Computed values

According to r²SCAN + SOC, electrons in Cd2Sb2Yb (#164) (remark: The undoped crystal's own electrons and holes change the coefficient by 10 μV/K or more up to 10²⁰ per cm³ at 300 K, up to 10²⁰ at 600 K and up to 10²¹ at 900 K, and the second set's often at heavier doping and lower temperature too. Those values hang on the overlap, and on giving electrons and holes the same relaxation time. r2SCAN can close a real gap) has a Seebeck coefficient S at T = 900 K and doping concentration 1e+18 cm⁻³ of -76 μV K⁻¹, a Seebeck coefficient S at T = 900 K and doping concentration 1e+19 cm⁻³ of -76 μV K⁻¹, a Seebeck coefficient S at T = 900 K and doping concentration 1e+20 cm⁻³ of -75 μV K⁻¹ and a Seebeck coefficient S at T = 900 K and doping concentration 1e+21 cm⁻³ of -65 μV K⁻¹.
According to GAM, cubic In<sub>2</sub>Co<sub>6</sub>CN (No. 225) has a bulk elastic modulus of 160 GPa.
According to r²SCAN, orthorhombic Zr<sub>2</sub>ScMgN<sub>4</sub> (No. 74) has an average QTAIM atomic volume of Mg of 4.9 Å3, an average QTAIM atomic volume of Sc of 8.9 Å3, an average QTAIM atomic volume of Zr of 10.8 Å3 and an average QTAIM atomic volume of N of 14.3 Å3.
According to r²SCAN, cubic In<sub>2</sub>Zr<sub>6</sub>N (No. 225) (remark: the magnetic order is undecided) has a net spin moment of 0.11 Bohr magnetons per atom.
At the r²SCAN with HSE06 band edges level, a Mg vacancy defect in orthorhombic ZnMg<sub>3</sub>O<sub>4</sub> (No. 47) (site 1a at 0 0 0) (remark: further charges may be stable) shows a 0–0 transition energy for electron capture starting from charge state -1 of 3.86 eV, a Franck–Condon shift for electron capture at charge -1 of 1.08 eV, an average phonon energy for electron capture in charge state -1 of 64 meV, a lower-bound Huang-Rhys factor for capture of an electron by the defect with charge -1 of 16.9, a classical barrier for nonradiative electron capture in the -1 charge state of 1.79 eV and an emission peak energy for radiative electron capture in charge state -1 of 2.78 eV.
At the PBEsol level, substitutional Cd on the Ir site in tetragonal IrBa<sub>2</sub>O<sub>4</sub> (No. 139) (1 in 5) shows a substitution energy E<sub>sub</sub> of -1.42 eV.
According to r²SCAN with HSE06 band edges, substitutional N on the O site in orthorhombic La<sub>2</sub>BaO<sub>4</sub> (No. 62) (site 4c at 0.29 0.25 0.82) has a (3+/2+) triple donor level above the valence band of 1.33 eV, a (3+/2+) triple donor level below the conduction band of 3.22 eV, a (0/−) acceptor level above the valence band of 2.16 eV and a (0/−) acceptor level below the conduction band of 2.38 eV.
At the r²SCAN level, orthorhombic AlSc<sub>2</sub>Y (No. 71) shows an EFG V<sub>zz</sub> (Al) of -0.45 ×10²¹ V/m², a (V<sub>xx</sub> − V<sub>yy</sub>)/V<sub>zz</sub> at the Al site of 0.65, an Al quadrupolar coupling magnitude of 1.59 MHz and a highest-frequency Al NQR line of 0.447 MHz.